Simulation summary

Within SevenNet-l3i5 (machine-learned potential), PbTi2O5 (space group Pmmn, no. 59) is found to have a Voigt–Reuss–Hill shear modulus of 31.65 GPa, a Young's modulus (Voigt–Reuss–Hill average) of 80.12 GPa, a νH of 0.266, an aggregate compressional wave velocity VP of 4.285 km/s, a transverse acoustic velocity vT in polycrystalline form of 2.420 km/s and a Debye temperature from elastic wave velocities of 327.1 K.
Ga2Al4As3Sb3 (space group P3m1, no. 156) was studied in DFT (PBEsol), where its Voigt–Reuss–Hill shear modulus equals 31.62 GPa, its Young's modulus (Voigt–Reuss–Hill average) equals 80.46 GPa, its C11 equals 104.3 GPa, its C12 equals 38.35 GPa, its C13 equals 31.58 GPa and its C33 equals 118.3 GPa.
Sr2Pt2Sn (space group Immm, no. 71) was studied in PET-OMat-S (machine-learned potential), where its Voigt–Reuss–Hill shear modulus equals 26.62 GPa, its Young's modulus (Voigt–Reuss–Hill average) equals 69.94 GPa, its νH equals 0.314, its aggregate compressional wave velocity VP equals 3.335 km/s, its transverse acoustic velocity vT in polycrystalline form equals 1.738 km/s and its Debye temperature from elastic wave velocities equals 196.0 K.
BaCaAg2As2 (space group P-3m1, no. 164) was studied in DFT (PBEsol), where its Voigt–Reuss–Hill shear modulus equals 33.25 GPa, its Young's modulus (Voigt–Reuss–Hill average) equals 83.46 GPa, its C11 equals 130.8 GPa, its C12 equals 47.65 GPa, its C13 equals 31.86 GPa and its C33 equals 64.23 GPa.
Mn2Zn5Ga (space group Pbam, no. 55) was studied in PET-OMat-S (machine-learned potential), where its Voigt–Reuss–Hill shear modulus equals 45.20 GPa, its Young's modulus (Voigt–Reuss–Hill average) equals 90.97 GPa, its νH equals 0.006, its aggregate compressional wave velocity VP equals 3.456 km/s, its transverse acoustic velocity vT in polycrystalline form equals 2.436 km/s and its Debye temperature from elastic wave velocities equals 328.0 K.
Sr2Mn4GaSi3 (space group Amm2) was studied in PET-OMat-S (machine-learned potential), where its Voigt–Reuss–Hill shear modulus equals 43.40 GPa, its Young's modulus (Voigt–Reuss–Hill average) equals 100.8 GPa, its νH equals 0.161, its aggregate compressional wave velocity VP equals 4.649 km/s, its transverse acoustic velocity vT in polycrystalline form equals 2.955 km/s and its Debye temperature from elastic wave velocities equals 366.8 K.
Within MEAM (force field), MnFe2 (space group Cmcm, no. 63) is found to have a Voigt–Reuss–Hill shear modulus of 42.02 GPa, a Young's modulus (Voigt–Reuss–Hill average) of 115.3 GPa, a νH of 0.372, an aggregate compressional wave velocity VP of 5.163 km/s, a transverse acoustic velocity vT in polycrystalline form of 2.334 km/s and a Debye temperature from elastic wave velocities of 342.6 K.
Within MACE-MPA-0 (machine-learned potential), RuRhCo6 (space group Pmm2, no. 25) is found to have a Voigt–Reuss–Hill shear modulus of 106.5 GPa, a Young's modulus (Voigt–Reuss–Hill average) of 273.1 GPa, a νH of 0.282, an aggregate compressional wave velocity VP of 6.003 km/s, a transverse acoustic velocity vT in polycrystalline form of 3.310 km/s and a Debye temperature from elastic wave velocities of 481.0 K.